Computed values

Calculations on Y4RuAu3 (P4/mmm) with r2SCAN meta-GGA yield a Re ε$_{r}$ at 633 nm wavelength of -2.4 and an ε$_{2}$ at 633 nm of 11.

With r2SCAN meta-GGA, we obtain for DyFe₂Ge₂ (I4/mmm, tetragonal) a Re ε$_{r}$ at 633 nm wavelength of -0.82 and an ε$_{2}$ at 633 nm of 16.

Calculations on RhPdCu (P4/nmm) with r2SCAN meta-GGA yield a Re ε$_{r}$ at 633 nm wavelength of -18 and an ε$_{2}$ at 633 nm of 23.

With r2SCAN meta-GGA, we obtain for Y$_{2}$ZrZn (P4/mmm, tetragonal) a Re ε$_{r}$ at 633 nm wavelength of -1.5 and an ε$_{2}$ at 633 nm of 15.

With r2SCAN meta-GGA, we obtain for ScHf$_{2}$InN (P4/mmm, tetragonal) a Re ε$_{r}$ at 633 nm wavelength of 14 and an ε$_{2}$ at 633 nm of 14.

With r2SCAN meta-GGA, we obtain for RhZn$_{6}$ (Cmmm, orthorhombic) a Re ε$_{r}$ at 633 nm wavelength of -0.93 and an ε$_{2}$ at 633 nm of 14.

With r2SCAN meta-GGA, we obtain for La$_{3}$Ag$_{2}$Zn$_{7}$ (R-3m, rhombohedral) a Re ε$_{r}$ at 633 nm wavelength of -7.1 and an ε$_{2}$ at 633 nm of 19.

With r2SCAN meta-GGA, we obtain for Pt$_{2}$InGe (Pbcm, orthorhombic) a Re ε$_{r}$ at 633 nm wavelength of -5.9 and an ε$_{2}$ at 633 nm of 11.

With r2SCAN meta-GGA, we obtain for SrPd12Si6 (R-3m) a Re ε$_{r}$ at 633 nm wavelength of -0.59 and an ε$_{2}$ at 633 nm of 16.

Calculations on MgSnSb (P2$_{1}$/m, monoclinic) with r²SCAN+rVV10 yield a Re ε$_{r}$ at 633 nm wavelength of 12 and an ε$_{2}$ at 633 nm of 15.

With r2SCAN meta-GGA, we obtain for AgAu4Ga (Imma) a Re ε$_{r}$ at 633 nm wavelength of -18 and an ε$_{2}$ at 633 nm of 8.3.

Calculations on SrCd$_{2}$Ga$_{2}$ (I4/mmm, tetragonal) with r2SCAN meta-GGA yield a Re ε$_{r}$ at 633 nm wavelength of 5.3 and an ε$_{2}$ at 633 nm of 14.

Calculations on Tl2PaSn2S6 (C2/m) with r²SCAN+rVV10 yield a Re ε$_{r}$ at 633 nm wavelength of 8.9 and an ε$_{2}$ at 633 nm of 4.7.

Calculations on BaLaPd$_{2}$ (P2$_{1}$/m, monoclinic) with r2SCAN meta-GGA yield a Re ε$_{r}$ at 633 nm wavelength of 1.3 and an ε$_{2}$ at 633 nm of 14.

Calculations on Sc5RuIn2 (Pbam) with r2SCAN meta-GGA yield a Re ε$_{r}$ at 633 nm wavelength of -0.60 and an ε$_{2}$ at 633 nm of 16.

With r2SCAN meta-GGA, we obtain for ZrNiAl$_{2}$ (Pnma, orthorhombic) a Re ε$_{r}$ at 633 nm wavelength of -2.1 and an ε$_{2}$ at 633 nm of 20.